## CoScCs2Br6 (P-3m1)
r2SCAN results
remark: another spin order may be lower
total magnetic moment: 2.0 μB/formula unit

## ThCr2Si2-type Ni2KSe2 (I4/mmm)
r2SCAN results
net moment per formula unit: 2.37 μB

## AgLi5O3 (R-3m)
PBE results
net moment per formula unit: 0.26 μB

## Co6Zn3Sn2Pb (Immm)
HSE06 results
remark: doubtful: the cells may differ in a second way, such as a distortion that only some of them made, so their differences needn't come from the stated change; another spin order may be lower
total moment μ_tot: 10.14 μB per formula unit

## SnRu4Pa2Li (P4/mmm)
r2SCAN results
total moment μ_tot: 0.00 μB per formula unit

## ZnTlCsSiTe4 (C2/c)
HSE06 results
net magnetisation per formula unit: 0.00 Bohr magnetons

## AuFe4Hf (F-43m)
LDA results
net magnetic moment: 5.96 μB/formula unit

## dinickel boride (Ni2B) (I4/mcm)
r2SCAN+rVV10 results
magnetic moment: 0.00 μB/formula unit